Crystal & Space group & System & Functional & Remark & Result & observed \\
\hline
Cs$_2$Sn$_2$O$_3$ & R-3m & - & r²SCAN & - & lowest optical-branch frequency at the BZ center (negative for an imaginary mode) 32.23 cm^-1 & - \\
V$_2$Fe$_4$Si$_5$ & Ibam & - & r²SCAN & - & bulk modulus 179 GPa & - \\
Hf3Sn & I4/mmm & - & r²SCAN & - & atomic volume 22 Å^3/atom & - \\
Mg$_4$MnNb$_3$N$_8$ & R-3m & - & r²SCAN & - & volume-normalised absorption cross-section of a small spherical particle in water over 400–700 nm 9.8 μm²/μm³; volume-normalised absorption cross-section of a small spherical particle in water over 700–1350 nm 16 μm²/μm³ & - \\
SO2 & P1 & - & HSE06+D3 & - & lowest optical-branch frequency at the BZ center (negative for an imaginary mode) 35.73 cm^-1 & - \\
IrSeCl & P3m1 & - & HSE06 & - & calculated E$_g$ (direct) 2.64 eV; calculated energy gap including spin-orbit interaction 2.13 eV; calculated min. direct gap (incl. SOC) 2.17 eV & - \\
CoSb3 & Im-3 & - & AM05 & - & sound velocity, longitudinal 4.82 km/s; S-wave velocity V$_S$ 2.86 km/s; Debye temperature θ$_D$ 332 K & longitudinal speed of sound 4.76 km/s (skutterudite, 298 K, 99% dense), transverse speed of sound 2788 m/s, Debye temperature 307 K (skutterudite) \\
SrPtGa & P-6m2 & - & PET-OMAD-S (machine-learned potential) & - & atomic volume 24 Å^3/atom & - \\
YMnSb3 & Pbcm & - & r²SCAN & - & magnetic moment per atom 0.6 μB per atom & - \\
CdTe & - & silver-hydrogen pair (Ag$_\text{Cd}$–H$_\text{i}$) & HSE06 & - & E$_{bind}$ for Ag$_\text{Cd}^{1-}$ + H$_\text{i}^{1+}$ → (Ag$_\text{Cd}$–H$_\text{i}$)$^{0}$ (isolated defects minus complex) 0.69 eV & - \\
CuMnVO$_4$ (0 1 0) surface & Cmcm & top layer half a layer of O, then Cu, V, 2 O, 2 Mn, 2 O, V, Cu and 4 O & r²SCAN+U & - & surface energy γ 0.5 J/m² & - \\
MgTiF$_6$ & R-3 & - & r²SCAN+U+rVV10 & - & modulus of elasticity in shear 35 GPa; E-modulus 72 GPa & - \\
ordered Hg$_{0.5}$Cd$_{0.5}$Se & Cm & - & r²SCAN+rVV10 & - & hull distance 19 meV per atom; crystal binding energy relative to isolated atoms 2.34 eV atom⁻¹; crystallographic density D$_x$ 6.81 g/cm^3; SOC-corrected formation energy -0.476 eV atom⁻¹ & - \\
MgIr$_2$Ga & P4/mmm & - & r²SCAN & - & ⟨q$_{Bader}$⟩(Mg) 1.62 e; ⟨q$_{Bader}$⟩(Ir) -1.24 e; ⟨q$_{Bader}$⟩(Ga) 0.86 e & - \\
Cs$_5$RbF$_6$ & C2/m & - & r²SCAN & - & average Bader volume of Cs 35.8 Å³; average Bader volume of Rb 27.4 Å³; average Bader volume of F 18.2 Å³ & - \\
Fr$_3$GaF$_6$ & Fm-3m & - & r²SCAN shifted to the HSE06 gap + spin-orbit coupling & - & absorption threshold for vertical transitions at α = 10 μm⁻¹ 8.46 eV; direct optical absorption coefficient α at λ = 589 nm 0.00 per μm; photovoltaic efficiency limit of a 0.5 μm film from direct optical transitions 0.0 % & - \\
hexagonal Yb$_3$Si$_5$(10-11)/tetragonal strontium peroxide (001) junction & - & - & r²SCAN+rVV10 & this method failed a lab check: work of separation & ideal work of separation (W$_{sep}$) 4.79 J/m² & - \\
RbCr$_3$Se$_3$ & P6$_3$/m & - & r²SCAN & - & shortest Cr–Se distance 2.54 Å; shortest Rb–Se distance 3.61 Å & - \\
MgZn$_4$S$_3$Se$_2$ & I-4m2 & at the lattice parameters of CdZn$_4$S$_3$Se$_2$ & PBEsol & - & calculated E$_g$ 1.8 eV & - \\
ScHfRh$_2$ (3 3 1) surface & Fm-3m & - & r²SCAN & - & surface energy γ 1.7 J/m² & - \\
P63/mmc AuSn(10-11) on Pnma Pt2Ge3(100) & - & - & r²SCAN+rVV10 & - & shortest distance across the interface 2.49 Å & - \\
FrNpS$_2$ & P6$_3$/mmc & 237Np nuclear gamma resonance (NGR) spectrum & r²SCAN+rVV10 & - & neptunium isomer shift referenced to NpAl$_2$ 23 mm/s & - \\
SrIrGe & P4/nmm & - & r²SCAN+rVV10 & - & unscreened Drude ħω_p 3.56 eV; unscreened plasma energy (minimum over polarisation directions) 3.16 eV; first (lowest) plasmon energy 9.06 eV; absorptance averaged over the solar spectrum in the opaque limit 55 %; light transmittance τ$_v$ of a 10 nm layer 37 %; hyperbolic bandwidth 0.00 eV & - \\
Ta$_6$CoRu$_5$ & C2/m & - & r²SCAN & - & modulus of elasticity in shear 87.5 GPa; E-modulus 236 GPa; Poisson's ratio 0.35; crystallographic density D$_x$ 14.7 g/cm^3; bulk modulus B 257 GPa; elastic anisotropy (universal index) 0.17 & - \\